First-principles data

LDA predicts that Re3Si (Fm-3m) has a volume of the conventional unit cell of 219.7 Å³ and a number of formula units Z of 4.